Calculated properties

## indium mononitride (InN) (P-6m2, hexagonal)
MS2 results
unit cell volume (Z = 1): 25.90 Å³

## Hf2GdLaO7 (Imma, orthorhombic)
r2SCAN results
conventional cell volume (Z = 4): 605.0 Å³
volume per atom: 13.75 Å³